* M'-type yttrium orthotantalate: rVV10 volume of the unit cell 151.7 Å³, number of formula units Z 2
* vanadium(V) fluoride (VF$_5$) (Pnma, No. 62): r2SCAN+rVV10 unit cell volume (48 atoms) 622.1 Å³, volume per atom 12.96 Å³
* NpO2F2 (R-3m): r2SCAN+D3(BJ) volume of the unit cell (hexagonal axes, Z = 3) 231.8 Å³, volume per atom 15.46 Å³
* LaInO3 (R-3c): DFT (PBEsol) unit-cell volume (hexagonal axes, 30 atoms) 418.3 Å³
* BiAsO$_3$ (P2$_1$/c, No. 14): DFT (r2SCAN) unit cell volume 339.0 Å³, number of formula units Z 4, volume per atom 16.95 Å³
* Cs4B6Sb11 (C2/m): hybrid DFT (HSE06) unit-cell volume (Z = 4) 3011 Å³
* Al$_2$PAs (Pmc2$_1$, No. 26): DFT (r2SCAN) volume of the conventional unit cell (8 atoms) 173.1 Å³
* Li$_2$PbGeSe$_4$ (I$\bar{4}$2m, No. 121): vdW-DF3-opt2 cell volume V (16 atoms) 377.2 Å³
* Mo$_{11}$Cr (Cmmm, No. 65): DFT (PBEsol) unit-cell volume 360.9 Å³, number of formula units Z 2
* Mn$_3$Ti$_8$N$_{12}$ (C2/m, No. 12): DFT (PBEsol) unit cell volume (Z = 2) 430.6 Å³, volume per atom 9.360 Å³
* vacancy-ordered double perovskite cesium titanium(IV) chloride: SevenNet-l3i5 (machine-learned potential) cell volume (36 atoms) 1186 Å³
* Cd$_5$STe$_4$ (Cm, No. 8): PET-OMat-S+D3(BJ) (machine-learned potential) volume of the conventional unit cell 650.6 Å³, number of formula units Z 2, volume per atom 32.53 Å³